r2SCAN gives Cd2 Sn7 Te10 (space group P-3m1, #164) a unit cell volume (Z = 1) of 631.8 Å³.
r2SCAN gives Hf1 Mg4 N8 Ta3 (space group R-3m, #166) a volume of the conventional unit cell (hexagonal axes, 48 atoms) of 506.9 Å³.
HSE06+D3 predicts that Hf1 S1 Se2 Sn1 (space group Pmn21, #31) has a unit cell volume (20 atoms) of 484.4 Å³ and a volume per atom of 24.22 Å³.
PBE gives Al1 Ga2 N1 P2 (space group Cm, #8) a unit cell volume (Z = 2) of 207.5 Å³ and a volume per atom of 17.29 Å³.